{"formula": "LaPd3B (lanthanum palladium boride)", "sg": "Pm-3m, no. 221", "xc": "PBEsol+DMFT", "electronic heat capacity coefficient γ [mJ/(mol K²)]": 8.630}
{"formula": "Hf3MnB7 (hafnium manganese boride)", "sg": "Cmcm, no. 63", "xc": "DFT-r2SCAN", "energy above hull [meV/atom]": 83, "cohesive energy [eV/atom]": 6.85, "states at Fermi level [per eV per atom]": 0.20, "unenhanced Sommerfeld coefficient [mJ/(mol K²)]": 5.2, "density [g/cm³]": 10.34, "formation energy with spin-orbit coupling [eV/atom]": -0.878}